Calculated properties

When amorphous Si75La25 oxide is calculated with r2SCAN+rVV10 (remark: a learned potential made the glass), the harmonic phonon specific heat at 100 K is 0.220 J/(g K), the harmonic phonon specific heat at 150 K is 0.326 J/(g K), the harmonic phonon specific heat at 200 K is 0.411 J/(g K), the harmonic phonon specific heat at 250 K is 0.481 J/(g K), the harmonic phonon specific heat at 300 K is 0.538 J/(g K) and the harmonic phonon specific heat at 400 K is 0.623 J/(g K).
When amorphous Co72Ta11Fe10B7 is calculated with DFT (r2SCAN) (remark: a learned potential made the glass), the harmonic phonon specific heat at 500 K is 0.350 J/(g K) and the harmonic phonon specific heat at 600 K is 0.354 J/(g K).
When amorphous Al-Ta-O (cation ratio Al:Ta = 65:35) is calculated with r2SCAN+rVV10 (remark: a learned potential made the glass), the harmonic phonon specific heat at 100 K is 0.155 J/(g K), the harmonic phonon specific heat at 150 K is 0.248 J/(g K), the harmonic phonon specific heat at 200 K is 0.327 J/(g K), the harmonic phonon specific heat at 250 K is 0.390 J/(g K), the harmonic phonon specific heat at 300 K is 0.439 J/(g K) and the harmonic phonon specific heat at 400 K is 0.506 J/(g K).
We ran r2SCAN+rVV10 on amorphous Te-Sb-Ga-Se (27 at.% Sb, 17 at.% Ga and 6 at.% Se, balance Te) (remark: a learned potential made the glass) and found that its harmonic phonon specific heat at 500 K is 0.218 J/(g K) and its harmonic phonon specific heat at 600 K is 0.219 J/(g K).
We ran DFT (r2SCAN) on amorphous W-Ta (21 at.% Ta, balance W) (remark: a learned potential made the glass; some cells are partly ordered) and found that its harmonic phonon specific heat at 100 K is 0.0996 J/(g K), its harmonic phonon specific heat at 150 K is 0.117 J/(g K), its harmonic phonon specific heat at 200 K is 0.125 J/(g K), its harmonic phonon specific heat at 250 K is 0.129 J/(g K), its harmonic phonon specific heat at 300 K is 0.131 J/(g K) and its harmonic phonon specific heat at 400 K is 0.133 J/(g K).
We ran r2SCAN+rVV10 on amorphous Si-Hf-Al-O (cation ratio Si:Hf:Al = 39:36:25) (remark: a learned potential made the glass) and found that its harmonic phonon specific heat at 100 K is 0.161 J/(g K), its harmonic phonon specific heat at 150 K is 0.249 J/(g K), its harmonic phonon specific heat at 200 K is 0.321 J/(g K), its harmonic phonon specific heat at 250 K is 0.379 J/(g K), its harmonic phonon specific heat at 300 K is 0.425 J/(g K) and its harmonic phonon specific heat at 400 K is 0.491 J/(g K).
We ran r2SCAN+rVV10 on amorphous Si35.5Mg5.3O24.9N34.3 (remark: a learned potential made the glass) and found that its harmonic phonon specific heat at 500 K is 0.973 J/(g K) and its harmonic phonon specific heat at 600 K is 1.04 J/(g K).
We ran r2SCAN+rVV10 on amorphous Si82B18 oxide (remark: a learned potential made the glass; the cells have voids) and found that its harmonic phonon specific heat at 500 K is 1.00 J/(g K) and its harmonic phonon specific heat at 600 K is 1.07 J/(g K).
We ran r2SCAN+rVV10 on amorphous Nb-La-O (cation ratio Nb:La = 92:8) (remark: a learned potential made the glass) and found that its harmonic phonon specific heat at 500 K is 0.557 J/(g K) and its harmonic phonon specific heat at 600 K is 0.577 J/(g K).
When amorphous As47Ge22Se31 is calculated with r2SCAN+rVV10 (remark: a learned potential made the glass), the harmonic phonon specific heat at 100 K is 0.221 J/(g K), the harmonic phonon specific heat at 150 K is 0.269 J/(g K), the harmonic phonon specific heat at 200 K is 0.292 J/(g K), the harmonic phonon specific heat at 250 K is 0.305 J/(g K), the harmonic phonon specific heat at 300 K is 0.312 J/(g K) and the harmonic phonon specific heat at 400 K is 0.319 J/(g K).
We ran r2SCAN+rVV10 on amorphous La90Zr10 oxide (remark: a learned potential made the glass) and found that its harmonic phonon specific heat at 100 K is 0.177 J/(g K), its harmonic phonon specific heat at 150 K is 0.247 J/(g K), its harmonic phonon specific heat at 200 K is 0.293 J/(g K), its harmonic phonon specific heat at 250 K is 0.323 J/(g K), its harmonic phonon specific heat at 300 K is 0.342 J/(g K) and its harmonic phonon specific heat at 400 K is 0.365 J/(g K).
When amorphous Si23.8Y15.2O42.1N18.9 is calculated with r2SCAN+rVV10 (remark: a learned potential made the glass), the harmonic phonon specific heat at 100 K is 0.205 J/(g K), the harmonic phonon specific heat at 150 K is 0.319 J/(g K), the harmonic phonon specific heat at 200 K is 0.413 J/(g K), the harmonic phonon specific heat at 250 K is 0.489 J/(g K), the harmonic phonon specific heat at 300 K is 0.550 J/(g K) and the harmonic phonon specific heat at 400 K is 0.638 J/(g K).
We ran r2SCAN+rVV10 on amorphous Se-Sb-Ge (32 at.% Sb and 7 at.% Ge, balance Se) (remark: a learned potential made the glass) and found that its harmonic phonon specific heat at 500 K is 0.267 J/(g K) and its harmonic phonon specific heat at 600 K is 0.268 J/(g K).
When a-SiBC:H (37 at.% Si, 18 at.% B, 5 at.% C and 40 at.% H, ρ = 2.195 g/cm³) is calculated with r2SCAN+rVV10 (remark: a learned potential made the glass; the alloy has partly unmixed), the harmonic phonon specific heat at 500 K is 1.28 J/(g K) and the harmonic phonon specific heat at 600 K is 1.38 J/(g K).
When amorphous Hf-Ta-La-O (cation ratio Hf:Ta:La = 80:15:5) is calculated with r2SCAN+rVV10 (remark: a learned potential made the glass), the harmonic phonon specific heat at 500 K is 0.323 J/(g K) and the harmonic phonon specific heat at 600 K is 0.334 J/(g K).
When amorphous Ta-La-Hf-O (cation ratio Ta:La:Hf = 37:36:27) is calculated with r2SCAN+rVV10 (remark: a learned potential made the glass), the harmonic phonon specific heat at 500 K is 0.342 J/(g K) and the harmonic phonon specific heat at 600 K is 0.352 J/(g K).
We ran r2SCAN+rVV10 on amorphous As32In5Se63 (remark: a learned potential made the glass) and found that its harmonic phonon specific heat at 100 K is 0.223 J/(g K), its harmonic phonon specific heat at 150 K is 0.264 J/(g K), its harmonic phonon specific heat at 200 K is 0.283 J/(g K), its harmonic phonon specific heat at 250 K is 0.293 J/(g K), its harmonic phonon specific heat at 300 K is 0.299 J/(g K) and its harmonic phonon specific heat at 400 K is 0.305 J/(g K).
We ran r2SCAN+rVV10 on amorphous Si21.5Zr10Al8.4O29.5N30.7 (remark: a learned potential made the glass) and found that its harmonic phonon specific heat at 500 K is 0.768 J/(g K) and its harmonic phonon specific heat at 600 K is 0.813 J/(g K).
We ran r2SCAN+rVV10 on amorphous Se-Sb (46 at.% Sb, balance Se) (remark: a learned potential made the glass) and found that its harmonic phonon specific heat at 500 K is 0.250 J/(g K) and its harmonic phonon specific heat at 600 K is 0.251 J/(g K).
When amorphous Fe-B-Co (16 at.% B and 8 at.% Co, balance Fe) is calculated with DFT (r2SCAN) (remark: a learned potential made the glass), the harmonic phonon specific heat at 500 K is 0.483 J/(g K) and the harmonic phonon specific heat at 600 K is 0.491 J/(g K).
When amorphous Zr-Au-Cu (19 at.% Au and 10 at.% Cu, balance Zr) is calculated with DFT (r2SCAN) (remark: a learned potential made the glass), the harmonic phonon specific heat at 100 K is 0.173 J/(g K), the harmonic phonon specific heat at 150 K is 0.201 J/(g K), the harmonic phonon specific heat at 200 K is 0.213 J/(g K), the harmonic phonon specific heat at 250 K is 0.218 J/(g K), the harmonic phonon specific heat at 300 K is 0.222 J/(g K) and the harmonic phonon specific heat at 400 K is 0.225 J/(g K).
When amorphous Ta-Y-Hf-O (cation ratio Ta:Y:Hf = 58:37:5) is calculated with r2SCAN+rVV10 (remark: a learned potential made the glass), the harmonic phonon specific heat at 100 K is 0.141 J/(g K), the harmonic phonon specific heat at 150 K is 0.207 J/(g K), the harmonic phonon specific heat at 200 K is 0.258 J/(g K), the harmonic phonon specific heat at 250 K is 0.296 J/(g K), the harmonic phonon specific heat at 300 K is 0.324 J/(g K) and the harmonic phonon specific heat at 400 K is 0.360 J/(g K).
When amorphous B42H23Si23N12 at 1.703 g/cm³ is calculated with r2SCAN+rVV10 (remark: a learned potential made the glass), the harmonic phonon specific heat at 500 K is 1.36 J/(g K) and the harmonic phonon specific heat at 600 K is 1.48 J/(g K).
When amorphous Cu46Zr46Al8 is calculated with DFT (r2SCAN) (remark: a learned potential made the glass), the harmonic phonon specific heat at 100 K is 0.227 J/(g K), the harmonic phonon specific heat at 150 K is 0.279 J/(g K), the harmonic phonon specific heat at 200 K is 0.303 J/(g K), the harmonic phonon specific heat at 250 K is 0.315 J/(g K), the harmonic phonon specific heat at 300 K is 0.322 J/(g K) and the harmonic phonon specific heat at 400 K is 0.330 J/(g K).
We ran r2SCAN+rVV10 on amorphous La-Si-Ti-O (cation ratio La:Si:Ti = 46:35:19) (remark: a learned potential made the glass) and found that its harmonic phonon specific heat at 500 K is 0.539 J/(g K) and its harmonic phonon specific heat at 600 K is 0.561 J/(g K).
We ran r2SCAN+rVV10 on amorphous Ge21As20S59 (remark: a learned potential made the glass) and found that its harmonic phonon specific heat at 500 K is 0.486 J/(g K) and its harmonic phonon specific heat at 600 K is 0.492 J/(g K).
When amorphous Zn-Si-Ga-O (cation ratio Zn:Si:Ga = 66:22:12) is calculated with r2SCAN+rVV10 (remark: a learned potential made the glass), the harmonic phonon specific heat at 100 K is 0.242 J/(g K), the harmonic phonon specific heat at 150 K is 0.346 J/(g K), the harmonic phonon specific heat at 200 K is 0.426 J/(g K), the harmonic phonon specific heat at 250 K is 0.487 J/(g K), the harmonic phonon specific heat at 300 K is 0.534 J/(g K) and the harmonic phonon specific heat at 400 K is 0.597 J/(g K).
When amorphous Si-B-P-O (cation ratio Si:B:P = 51:37:12) is calculated with r2SCAN+rVV10 (remark: a learned potential made the glass), the harmonic phonon specific heat at 100 K is 0.280 J/(g K), the harmonic phonon specific heat at 150 K is 0.428 J/(g K), the harmonic phonon specific heat at 200 K is 0.559 J/(g K), the harmonic phonon specific heat at 250 K is 0.671 J/(g K), the harmonic phonon specific heat at 300 K is 0.769 J/(g K) and the harmonic phonon specific heat at 400 K is 0.923 J/(g K).
We ran r2SCAN+rVV10 on amorphous Si28.4Mg10.9B2.5O32N26.2 (remark: a learned potential made the glass) and found that its harmonic phonon specific heat at 100 K is 0.234 J/(g K), its harmonic phonon specific heat at 150 K is 0.398 J/(g K), its harmonic phonon specific heat at 200 K is 0.540 J/(g K), its harmonic phonon specific heat at 250 K is 0.660 J/(g K), its harmonic phonon specific heat at 300 K is 0.759 J/(g K) and its harmonic phonon specific heat at 400 K is 0.906 J/(g K).
We ran r2SCAN+rVV10 on amorphous P15Si5Te50S30 (remark: a learned potential made the glass; the alloy has partly unmixed) and found that its harmonic phonon specific heat at 500 K is 0.303 J/(g K) and its harmonic phonon specific heat at 600 K is 0.306 J/(g K).
When amorphous Fe-B-Hf (25 at.% B and 8 at.% Hf, balance Fe) is calculated with DFT (r2SCAN) (remark: a learned potential made the glass), the harmonic phonon specific heat at 100 K is 0.198 J/(g K), the harmonic phonon specific heat at 150 K is 0.279 J/(g K), the harmonic phonon specific heat at 200 K is 0.330 J/(g K), the harmonic phonon specific heat at 250 K is 0.363 J/(g K), the harmonic phonon specific heat at 300 K is 0.385 J/(g K) and the harmonic phonon specific heat at 400 K is 0.411 J/(g K).
We ran r2SCAN+rVV10 on amorphous IGO (In:Ga = 81:19) (remark: a learned potential made the glass) and found that its harmonic phonon specific heat at 500 K is 0.435 J/(g K) and its harmonic phonon specific heat at 600 K is 0.448 J/(g K).